{"compound": "Ru3Ta", "space_group": "P-6m2", "method": "r²SCAN", "phonon contribution to the Helmholtz free energy (T = 50 K) [meV per atom]": 30, "phonon contribution to the Helmholtz free energy (T = 100 K) [meV per atom]": 27, "phonon contribution to the Helmholtz free energy (T = 200 K) [meV per atom]": 8, "phonon contribution to the Helmholtz free energy (T = 298 K) [meV per atom]": -21, "phonon contribution to the Helmholtz free energy (T = 600 K) [meV per atom]": -155, "phonon contribution to the Helmholtz free energy (T = 1000 K) [meV per atom]": -392}
{"compound": "MgSe2Zn", "space_group": "Pmn21", "method": "r2SCAN+rVV10", "phonon contribution to the Helmholtz free energy (T = 50 K) [meV per atom]": 31, "phonon contribution to the Helmholtz free energy (T = 100 K) [meV per atom]": 27, "phonon contribution to the Helmholtz free energy (T = 200 K) [meV per atom]": 7, "phonon contribution to the Helmholtz free energy (T = 298 K) [meV per atom]": -24, "phonon contribution to the Helmholtz free energy (T = 600 K) [meV per atom]": -161, "phonon contribution to the Helmholtz free energy (T = 1000 K) [meV per atom]": -401}
{"compound": "Ca2CuF6", "space_group": "Cmce", "method": "r²SCAN", "phonon contribution to the Helmholtz free energy (T = 50 K) [meV per atom]": 49, "phonon contribution to the Helmholtz free energy (T = 100 K) [meV per atom]": 47, "phonon contribution to the Helmholtz free energy (T = 200 K) [meV per atom]": 36, "phonon contribution to the Helmholtz free energy (T = 298 K) [meV per atom]": 16, "phonon contribution to the Helmholtz free energy (T = 600 K) [meV per atom]": -86, "phonon contribution to the Helmholtz free energy (T = 1000 K) [meV per atom]": -279}
{"compound": "Mn3Se6Ti", "space_group": "R3", "method": "r²SCAN", "phonon contribution to the Helmholtz free energy (T = 50 K) [meV per atom]": 25, "phonon contribution to the Helmholtz free energy (T = 100 K) [meV per atom]": 21, "phonon contribution to the Helmholtz free energy (T = 200 K) [meV per atom]": -2, "phonon contribution to the Helmholtz free energy (T = 298 K) [meV per atom]": -35, "phonon contribution to the Helmholtz free energy (T = 600 K) [meV per atom]": -182, "phonon contribution to the Helmholtz free energy (T = 1000 K) [meV per atom]": -436}
{"compound": "FeO6RhSr2", "space_group": "R-3", "method": "r2SCAN+U", "phonon contribution to the Helmholtz free energy (T = 50 K) [meV per atom]": 56, "phonon contribution to the Helmholtz free energy (T = 100 K) [meV per atom]": 54, "phonon contribution to the Helmholtz free energy (T = 200 K) [meV per atom]": 43, "phonon contribution to the Helmholtz free energy (T = 298 K) [meV per atom]": 24, "phonon contribution to the Helmholtz free energy (T = 600 K) [meV per atom]": -74, "phonon contribution to the Helmholtz free energy (T = 1000 K) [meV per atom]": -260}
{"compound": "Ba2CuO6Te", "space_group": "P-1", "method": "r²SCAN", "phonon contribution to the Helmholtz free energy (T = 50 K) [meV per atom]": 56, "phonon contribution to the Helmholtz free energy (T = 100 K) [meV per atom]": 53, "phonon contribution to the Helmholtz free energy (T = 200 K) [meV per atom]": 40, "phonon contribution to the Helmholtz free energy (T = 298 K) [meV per atom]": 19, "phonon contribution to the Helmholtz free energy (T = 600 K) [meV per atom]": -85, "phonon contribution to the Helmholtz free energy (T = 1000 K) [meV per atom]": -279}
{"compound": "Li10O10PbSi2", "space_group": "C2/m", "method": "r²SCAN", "phonon contribution to the Helmholtz free energy (T = 50 K) [meV per atom]": 80, "phonon contribution to the Helmholtz free energy (T = 100 K) [meV per atom]": 79, "phonon contribution to the Helmholtz free energy (T = 200 K) [meV per atom]": 73, "phonon contribution to the Helmholtz free energy (T = 298 K) [meV per atom]": 60, "phonon contribution to the Helmholtz free energy (T = 600 K) [meV per atom]": -13, "phonon contribution to the Helmholtz free energy (T = 1000 K) [meV per atom]": -162}
{"compound": "Be3Mn4Si3O12S", "space_group": "P-43n", "method": "r2SCAN+U", "phonon contribution to the Helmholtz free energy (T = 50 K) [meV per atom]": 89, "phonon contribution to the Helmholtz free energy (T = 100 K) [meV per atom]": 88, "phonon contribution to the Helmholtz free energy (T = 200 K) [meV per atom]": 81, "phonon contribution to the Helmholtz free energy (T = 298 K) [meV per atom]": 68, "phonon contribution to the Helmholtz free energy (T = 600 K) [meV per atom]": -3, "phonon contribution to the Helmholtz free energy (T = 1000 K) [meV per atom]": -149}
{"compound": "beta-BiF3", "method": "r²SCAN", "phonon contribution to the Helmholtz free energy (T = 50 K) [meV per atom]": 37, "phonon contribution to the Helmholtz free energy (T = 100 K) [meV per atom]": 34, "phonon contribution to the Helmholtz free energy (T = 200 K) [meV per atom]": 17, "phonon contribution to the Helmholtz free energy (T = 298 K) [meV per atom]": -10, "phonon contribution to the Helmholtz free energy (T = 600 K) [meV per atom]": -133, "phonon contribution to the Helmholtz free energy (T = 1000 K) [meV per atom]": -357}
{"compound": "Br3CuRb2", "space_group": "Pnma", "method": "r2SCAN+rVV10", "phonon contribution to the Helmholtz free energy (T = 50 K) [meV per atom]": 14, "phonon contribution to the Helmholtz free energy (T = 100 K) [meV per atom]": 6, "phonon contribution to the Helmholtz free energy (T = 200 K) [meV per atom]": -28, "phonon contribution to the Helmholtz free energy (T = 298 K) [meV per atom]": -73, "phonon contribution to the Helmholtz free energy (T = 600 K) [meV per atom]": -256, "phonon contribution to the Helmholtz free energy (T = 1000 K) [meV per atom]": -559}
{"compound": "CuFeAlO4", "space_group": "P21", "method": "r2SCAN+U", "phonon contribution to the Helmholtz free energy (T = 50 K) [meV per atom]": 73, "phonon contribution to the Helmholtz free energy (T = 100 K) [meV per atom]": 72, "phonon contribution to the Helmholtz free energy (T = 200 K) [meV per atom]": 65, "phonon contribution to the Helmholtz free energy (T = 298 K) [meV per atom]": 52, "phonon contribution to the Helmholtz free energy (T = 600 K) [meV per atom]": -24, "phonon contribution to the Helmholtz free energy (T = 1000 K) [meV per atom]": -179}
{"compound": "β-TiBr3", "space_group": "P63/mcm", "method": "r2SCAN+U+rVV10", "phonon contribution to the Helmholtz free energy (T = 50 K) [meV per atom]": 24, "phonon contribution to the Helmholtz free energy (T = 100 K) [meV per atom]": 18, "phonon contribution to the Helmholtz free energy (T = 200 K) [meV per atom]": -8, "phonon contribution to the Helmholtz free energy (T = 298 K) [meV per atom]": -45, "phonon contribution to the Helmholtz free energy (T = 600 K) [meV per atom]": -202, "phonon contribution to the Helmholtz free energy (T = 1000 K) [meV per atom]": -470}
{"compound": "BO4Ta", "space_group": "I41/amd", "method": "r²SCAN", "phonon contribution to the Helmholtz free energy (T = 50 K) [meV per atom]": 101, "phonon contribution to the Helmholtz free energy (T = 100 K) [meV per atom]": 101, "phonon contribution to the Helmholtz free energy (T = 200 K) [meV per atom]": 96, "phonon contribution to the Helmholtz free energy (T = 298 K) [meV per atom]": 87, "phonon contribution to the Helmholtz free energy (T = 600 K) [meV per atom]": 29, "phonon contribution to the Helmholtz free energy (T = 1000 K) [meV per atom]": -98}
{"compound": "BaP3", "space_group": "P21/c", "method": "r2SCAN+rVV10", "phonon contribution to the Helmholtz free energy (T = 50 K) [meV per atom]": 40, "phonon contribution to the Helmholtz free energy (T = 100 K) [meV per atom]": 36, "phonon contribution to the Helmholtz free energy (T = 200 K) [meV per atom]": 19, "phonon contribution to the Helmholtz free energy (T = 298 K) [meV per atom]": -9, "phonon contribution to the Helmholtz free energy (T = 600 K) [meV per atom]": -134, "phonon contribution to the Helmholtz free energy (T = 1000 K) [meV per atom]": -359}
{"compound": "BaDy2MnO5", "space_group": "Pnma", "method": "r2SCAN+U", "phonon contribution to the Helmholtz free energy (T = 50 K) [meV per atom]": 50, "phonon contribution to the Helmholtz free energy (T = 100 K) [meV per atom]": 48, "phonon contribution to the Helmholtz free energy (T = 200 K) [meV per atom]": 35, "phonon contribution to the Helmholtz free energy (T = 298 K) [meV per atom]": 13, "phonon contribution to the Helmholtz free energy (T = 600 K) [meV per atom]": -92, "phonon contribution to the Helmholtz free energy (T = 1000 K) [meV per atom]": -290}
{"compound": "HfO6Si2", "space_group": "C2/c", "method": "r²SCAN", "phonon contribution to the Helmholtz free energy (T = 50 K) [meV per atom]": 92, "phonon contribution to the Helmholtz free energy (T = 100 K) [meV per atom]": 91, "phonon contribution to the Helmholtz free energy (T = 200 K) [meV per atom]": 84, "phonon contribution to the Helmholtz free energy (T = 298 K) [meV per atom]": 72, "phonon contribution to the Helmholtz free energy (T = 600 K) [meV per atom]": 1, "phonon contribution to the Helmholtz free energy (T = 1000 K) [meV per atom]": -143}
{"compound": "MnO8P2SrZn", "space_group": "P-1", "method": "r2SCAN+U", "phonon contribution to the Helmholtz free energy (T = 50 K) [meV per atom]": 82, "phonon contribution to the Helmholtz free energy (T = 100 K) [meV per atom]": 81, "phonon contribution to the Helmholtz free energy (T = 200 K) [meV per atom]": 71, "phonon contribution to the Helmholtz free energy (T = 298 K) [meV per atom]": 55, "phonon contribution to the Helmholtz free energy (T = 600 K) [meV per atom]": -28, "phonon contribution to the Helmholtz free energy (T = 1000 K) [meV per atom]": -189}
{"compound": "BiGa2S4", "space_group": "P4/nnc", "method": "r²SCAN", "phonon contribution to the Helmholtz free energy (T = 50 K) [meV per atom]": 37, "phonon contribution to the Helmholtz free energy (T = 100 K) [meV per atom]": 33, "phonon contribution to the Helmholtz free energy (T = 200 K) [meV per atom]": 15, "phonon contribution to the Helmholtz free energy (T = 298 K) [meV per atom]": -13, "phonon contribution to the Helmholtz free energy (T = 600 K) [meV per atom]": -142, "phonon contribution to the Helmholtz free energy (T = 1000 K) [meV per atom]": -370}
{"compound": "Na2MgCl4", "space_group": "Pbam", "method": "r²SCAN", "phonon contribution to the Helmholtz free energy (T = 50 K) [meV per atom]": 30, "phonon contribution to the Helmholtz free energy (T = 100 K) [meV per atom]": 26, "phonon contribution to the Helmholtz free energy (T = 200 K) [meV per atom]": 7, "phonon contribution to the Helmholtz free energy (T = 298 K) [meV per atom]": -23, "phonon contribution to the Helmholtz free energy (T = 600 K) [meV per atom]": -157, "phonon contribution to the Helmholtz free energy (T = 1000 K) [meV per atom]": -396}
{"compound": "BaO8P2Rh", "space_group": "C2/m", "method": "r²SCAN", "phonon contribution to the Helmholtz free energy (T = 50 K) [meV per atom]": 86, "phonon contribution to the Helmholtz free energy (T = 100 K) [meV per atom]": 84, "phonon contribution to the Helmholtz free energy (T = 200 K) [meV per atom]": 75, "phonon contribution to the Helmholtz free energy (T = 298 K) [meV per atom]": 60, "phonon contribution to the Helmholtz free energy (T = 600 K) [meV per atom]": -18, "phonon contribution to the Helmholtz free energy (T = 1000 K) [meV per atom]": -174}
{"compound": "LuO8RbS2", "space_group": "P2/c", "method": "r²SCAN", "phonon contribution to the Helmholtz free energy (T = 50 K) [meV per atom]": 88, "phonon contribution to the Helmholtz free energy (T = 100 K) [meV per atom]": 85, "phonon contribution to the Helmholtz free energy (T = 200 K) [meV per atom]": 74, "phonon contribution to the Helmholtz free energy (T = 298 K) [meV per atom]": 56, "phonon contribution to the Helmholtz free energy (T = 600 K) [meV per atom]": -31, "phonon contribution to the Helmholtz free energy (T = 1000 K) [meV per atom]": -197}